Simulation summary

Q: What does r2SCAN+rVV10 give for the cubic CdS(100)/cubic InP(100) interface, fit 2?
A: The closest atomic contact across the interface is 2.51 Å.

Q: What does DFT-r2SCAN give for BaPr2Sc2O7 (P42/mnm)?
A: The K0 is 145 GPa.

Q: What does DFT-PBEsol give for NaTbO₂ (I4₁/amd)?
A: The volume is 13.6 Å³/atom.

Q: What does DFT-r2SCAN give for Pa₂BeB₁₀ (Pbam)?
A: The first-neighbor distance r(B–B) is 1.62 Å, the nearest-neighbour Be–B distance is 2.02 Å and the nearest-neighbour Pa–B distance is 2.78 Å.

Q: What does DFT-HSE06 give for C₉H₉N₃O₂ (P1̄)?
A: The calculated minimum direct energy gap is 2.33 eV and the calculated Eg^SOC is 2.30 eV.

Task: estimate the r2SCAN+rVV10 result for InBS₃ (R32).
Answer: heat of formation -0.42 eV/atom

Task: estimate the r2SCAN+U result for CsRb5ZnFeO5 (Cm).
Answer: conduction-band effective mass along b 0.43 m₀, electron effective mass along a direction 10° from [101] 0.44 m₀ and electron effective mass along a direction 8° from [101̄] 0.56 m₀

Q: What does DFT-r2SCAN give for ZnAlSbTe (Pca2₁)?
A: The theoretical density is 4.89 g/cm³, the energy relative to competing phases is 16 meV/atom and the E_coh per atom is 2.87 eV/atom.

Task: estimate the HSE06 with spin–orbit coupling result for free carriers (electrons) in La₃YS₆ (R3̄).
Answer: 900 K Seebeck coefficient when doped to 1e+18 carriers per cubic centimeter -749 μV K⁻¹, 900 K Seebeck coefficient when doped to 1e+19 carriers per cubic centimeter -551 μV K⁻¹, 900 K Seebeck coefficient when doped to 1e+20 carriers per cubic centimeter -352 μV K⁻¹ and 900 K Seebeck coefficient when doped to 1e+21 carriers per cubic centimeter -148 μV K⁻¹

Q: What does DFT (LDA) give for Pb₂BiSbSe₅ (Cm)?
A: The directional harmonic mean hole mass ⟨1/mh*⟩⁻¹ is 0.226 m₀.

Task: estimate the r2SCAN0 result for Lu₈Y₇MoO₂₄ (P3̄m1).
Answer: calculated band gap 3.64 eV

Q: What does DFT-r2SCAN give for MgVBe₂ (P4/mmm)?
A: The volume is 12.4 Å³/atom.